| Compound | Space group | Theory | Mixing energy relative to Hf3SSe5 and Hf3STe5 in the R3 structure [meV atom⁻¹] |
|---|---|---|---|
| Hf3STe3Se2 | P1 | r2SCAN+D3(BJ) | 6.442 |